DFT results

At the DFT-r2SCAN level, Sc5O5N (C2/m) shows a reflectance at 450 nm of 3 %, a reflectance at 550 nm of 38 %, a reflectance at 633 nm of 57 % and a reflectance at 650 nm of 59 %. According to DFT-r2SCAN, the CaLaMgTaO6(110) surface (Pc) has a γ_surf of 1.45 J/m2.